1. 10H-ZnS [#186]: DFT (r2SCAN) volume of the conventional unit cell (20 atoms) 391.4 Å³, volume per atom 19.57 Å³
2. trigonal Ga2S3 [#164]: DFT (LDA) unit cell volume (5 atoms) 91.22 Å³
3. monoclinic Pd5ScH4 [#5]: DFT (r2SCAN) unit-cell volume 216.2 Å³, number of formula units Z 2
4. HgZnTe2 [R3m]: PET-MAD-S 1.6 (machine-learned potential) cell volume (hexagonal axes) 382.8 Å³, number of atoms in the cell 12
5. W2MoCoB3 [Cmcm]: DFT (r2SCAN) unit-cell volume (Z = 4) 285.3 Å³
6. rhombohedral Cu3PtTa2 [#166]: HISS unit cell volume (hexagonal axes, 18 atoms) 255.1 Å³
7. hexagonal YBa3 [#187]: vdW-DF3-opt1 unit cell volume (4 atoms) 184.6 Å³, volume per atom 46.16 Å³
8. monoclinic HfBiO3Br [#12]: r²SCANh volume of the unit cell (24 atoms) 438.0 Å³